Simulation summary

With r²SCAN, we obtain for LaMgPt2P2 (P-3m1) an elastic constant (C11) of 233 GPa, an elastic constant (C12) of 141 GPa, an elastic constant (C13) of 59.8 GPa, an elastic constant (C33) of 128 GPa, an elastic constant (C44) of 18.3 GPa and an elastic constant (C14) of 15.8 GPa.
Calculations on Hf$_{2}$LaNi$_{9}$ (R$\bar{3}$m) with r²SCAN yield an elastic constant (C11) of 270 GPa, an elastic constant (C12) of 129 GPa, an elastic constant (C13) of 113 GPa, an elastic constant (C33) of 293 GPa, an elastic constant (C44) of 60.4 GPa and an elastic constant (C14) of 10.7 GPa.